Simulation summary

L12 Co3Ti was studied in DFT (PBEsol), where its net magnetic moment equals 2.41 μB per formula unit.

ErAlB4 (space group Cmmm) was studied in DFT (r2SCAN) (remark: 4f moments left out), where its net magnetic moment equals 0.00 μB per formula unit.

hexagonal FeRbSiO4 (space group P63) was studied in r²SCAN+U, where its net magnetic moment equals 0.00 μB per formula unit.

Within r²SCAN+rVV10, cubic HoNaCs2Cl6 (space group Fm-3m) (remark: 4f moments left out) is found to have a net magnetic moment of 0.00 μB per formula unit.

PdZn3 (space group I4/mmm) was studied in DFT (r2SCAN), where its net magnetic moment equals 0.00 μB per formula unit.

hexagonal AlSc2B2 (space group P-6m2) was studied in DFT (r2SCAN), where its net magnetic moment equals 0.00 μB per formula unit.

Within DFT (r2SCAN), orthorhombic Ga3Fe3Mn2 (space group Pmmm) is found to have a net magnetic moment of 13.49 μB per formula unit.

Within DFT (PBEsol), hexagonal Co3Nb2Ge (space group P63/mmc) is found to have a net magnetic moment of 0.00 μB per formula unit.

Within r²SCAN+U, cubic NiBeY2O6 (space group Fm-3m) is found to have a net magnetic moment of 0.00 μB per formula unit.

Within DFT (PBEsol), monoclinic V2UO6 (space group C2/m) (remark: another spin order may be lower) is found to have a net magnetic moment of 4.00 μB per formula unit.

orthorhombic In2La (space group Imma) was studied in DFT (r2SCAN), where its net magnetic moment equals 0.38 μB per formula unit.

Within optB86b-vdW, rhombohedral Hg2Na2Te3 (space group R-3m) is found to have a net magnetic moment of 0.00 μB per formula unit.